First-principles data

La2PSe (space group R-3m) / r2SCAN+rVV10 / band centre from the Fermi level (filled shells, Se 4p) -4.10 eV
rhombohedral Bi6SnIn8 (space group R-3) / r2SCAN+rVV10 / band centre from the Fermi level (filled shells, Sn 5p) -2.88 eV / electrons per atom (filled shells, Bi 6s) 1.7 / band centre from the Fermi level (filled shells, Bi 6s) -10.91 eV / electrons per atom (filled shells, Bi 6p) 3.2 / band centre from the Fermi level (filled shells, Bi 6p) -2.95 eV
orthorhombic AuGeTe2 (space group Pmm2) / r2SCAN+rVV10 / band centre from the Fermi level (filled shells, Te 5s) -11.75 eV / electrons per atom (filled shells, Te 5p) 4.2 / band centre from the Fermi level (filled shells, Te 5p) -3.54 eV